First-principles data

HSE06 gives Sc on Si's site next to Si on C's site in 4H-SiC (P63mc) (remark: Sc_Si–Si_C(+4) may not be converged) a pairing energy (positive if bound) for E_F at the VBM of 3.30 eV.

r²SCAN+rVV10 gives orthorhombic Ba₂SnSe₃F₂ (No. 62) a root-mean-square displacement of Ba along one axis at 0 K of 0.039 Å, a root-mean-square displacement of Sn along one axis at 0 K of 0.039 Å, a root-mean-square displacement of Se along one axis at 0 K of 0.046 Å and a root-mean-square displacement of F along one axis at 0 K of 0.067 Å.

PBEsol gives rhombohedral SrAu₂Ga (No. 166) an atomic volume of 23.1 Å3/atom.

r²SCAN gives orthorhombic FeAl₃ (No. 63) a real part of the dielectric function at 633 nm of 12 and an imaginary part of the dielectric function at 633 nm of 11.

r²SCAN+rVV10 predicts that cubic Pb₃SnTe₄ (No. 221) has a Pb–Te nearest-neighbor distance of 3.23 Å and a Sn–Te nearest-neighbor distance of 3.23 Å.

r²SCAN predicts that LiDyO2 (P21/c) has an average QTAIM charge of Li of 0.89 e, an average QTAIM charge of Dy of 2.14 e and an average QTAIM charge of O of -1.51 e.

r²SCAN gives triclinic NaAcP₂S₆ (No. 2) an energy above the hull (EAH) of 0.0 meV per atom, a cohesive energy per atom of 4.06 eV per atom, a mass density of 3.30 g/cm3 and a formation energy with SOC of -1.152 eV per atom.

r²SCAN + SOC predicts that electron carriers in monoclinic YBiS₃ (No. 11) has a thermopower at 600 K for a doping level of 1e+18 cm⁻³ of -669 uV/K, a thermopower at 600 K for a doping level of 1e+19 cm⁻³ of -471 uV/K, a thermopower at 600 K for a doping level of 1e+20 cm⁻³ of -275 uV/K and a thermopower at 600 K for a doping level of 1e+21 cm⁻³ of -93 uV/K.

HSE06 gives orthorhombic Ho₃GaO₆ (No. 36) (remark: 4f levels left out) a calculated bandgap of 5.33 eV.

HSE06 gives monoclinic Ti₂MoS₄ (No. 12) a calculated bandgap of 0.58 eV.

PBEsol predicts that rhombohedral Zr₂Pt₂GeSn (No. 160) has a lowest optical phonon frequency at Γ (imaginary shown as negative) of 81.06 cm-1, a one-third of the trace of the high-frequency dielectric tensor of 17.27 and a static refractive index n(0) averaged over directions of 4.156.

r²SCAN+U+rVV10 predicts that monoclinic FeSn₂(BO₃)₂ (No. 12) has a C44 of 12.3 GPa, a C55 of 18.7 GPa, a C66 of 24.7 GPa, a C15 of -0.9 GPa, a C25 of -2.1 GPa and a C35 of -0.9 GPa.

r²SCAN+rVV10 predicts that triclinic TlReCl₄ (No. 2) has a zz component of the Tl electric-field-gradient tensor in its principal axis system of 8.71 ×10²¹ V/m², a η of the EFG at Tl of 0.40, a zz component of the Re electric-field-gradient tensor in its principal axis system of 47.2 ×10²¹ V/m², a η of the EFG at Re of 0.01, a magnitude of e²qQ/h at the Re site of 2214 MHz and a highest-frequency Re NQR line of 664 MHz.

r²SCAN gives monoclinic BaFeN₂ (No. 15) a zz component of the Ba electric-field-gradient tensor in its principal axis system of 10.9 ×10²¹ V/m², a η of the EFG at Ba of 0.54, a magnitude of e²qQ/h at the Ba site of 62.1 MHz, a highest-frequency Ba NQR line of 32.5 MHz, a zz component of the Fe electric-field-gradient tensor in its principal axis system of -2.29 ×10²¹ V/m² and a η of the EFG at Fe of 0.13.

r²SCAN+rVV10 gives amorphous Sn68In21Al11 oxide (remark: a learned potential made the glass) a specific heat capacity in the harmonic approximation at 500 K of 0.458 J/(g K) and a specific heat capacity in the harmonic approximation at 600 K of 0.474 J/(g K).

r²SCAN+rVV10 shifted to the HSE06 gap gives orthorhombic C₂H₆N₂O (No. 19) a long-wavelength refractive index of 1.63, a clamped-ion dielectric permittivity ε(∞) of 2.66, a refractive index at 589 nm of 1.65, a long-wavelength birefringence of 0.053, a birefringence value (Δn) at λ = 589 nm of 0.062 and a reciprocal dispersive power of 42.